According to r2SCAN, tetragonal YbHCl in P4/nmm has a mean phonon frequency (Yb) of 87 cm-1, a mean phonon frequency (H) of 975 cm-1 and a mean phonon frequency (Cl) of 174 cm-1. According to r²SCAN+DMFT at 600 K with a fixed double counting, orthorhombic Ti3MnB4 in Pmmm (remark: with mostly assumed scattering) has a paramagnet's electronic thermal conductivity at 600 K by DMFT of 27.3 W/(m K).